Simulation summary

* trigonal TaW₃Se₇Te in P3m1: HSE06+D3(BJ) calculated band gap 0.0 eV
* rhombohedral CSi₅ in R32, +1% biaxial (0001) strain at constant perpendicular cell length: HSE06 calculated band gap 0.8 eV
* monoclinic (NH₄)₂C₈O₄F₄ in C2/m: HSE06 calculated band gap 4.3 eV
* orthorhombic Ba₂Au₃Si (barium gold silicide) in Pmm2: BLYP calculated band gap 0.0 eV
* CsZnI3 in Cmc21: HSE06 calculated band gap 4.1 eV
* monoclinic RbK₂Tl₃I₆ (rubidium potassium thallium iodide) in C2/m: HSE06 calculated band gap 3.8 eV
* cubic lithium fluoride in Fm-3m, +1.6% biaxial (110) strain at constant perpendicular cell length: PBEsol calculated band gap 8.8 eV; vs experimental value: unstrained LiF (Fm-3m): band gap = 14.0 eV (approximate value)